Computed values

ErRbTe₂ [R-3m, no. 166]; GGA-PBEsol; conventional cell volume (hexagonal axes) 430.5 Å³; number of atoms in the cell 12
stannite CdAg₂GeSe₄; r2SCAN+rVV10; conventional cell volume 415.8 Å³; number of atoms in the cell 16
Ba₂Te₂Se₃S [Fmm2, no. 42]; HSE; conventional cell volume 988.1 Å³; number of formula units Z 4; volume per atom 30.88 Å³
Ga₂SbAs [P3m1, no. 156]; PET-OMat-S (machine-learned potential); conventional cell volume 107.7 Å³; number of formula units Z 1
Al₈WTaTi₂ [Pm, no. 6]; GGA-PBEsol; conventional cell volume 185.4 Å³; number of atoms in the cell 12
BaCeN2 [P63/mmc]; r2SCAN+rVV10; conventional cell volume (Z = 2) 145.8 Å³
BaAl2TiO6 [R32]; rigid-ion Morse (force field); conventional cell volume (hexagonal axes) 335.8 Å³; number of atoms in the cell 30
NbP₅O₁₅ [P1, no. 1]; r²SCAN; conventional cell volume (21 atoms) 289.2 Å³
SnCr₂BaO₆ [P4/mmm, no. 123]; GGA-PBEsol; conventional cell volume 113.3 Å³; number of atoms in the cell 10; volume per atom 11.33 Å³
Al₂AsP [R3m, no. 160]; GFN1-xTB (tight binding); conventional cell volume (hexagonal axes, 24 atoms) 516.0 Å³
SnInCu₃Se₂ [R-3m, no. 166]; SG4; conventional cell volume (hexagonal axes) 382.3 Å³; number of formula units Z 3
cubic perovskite strontium zirconate; LDA; conventional cell volume 68.92 Å³; number of atoms in the cell 5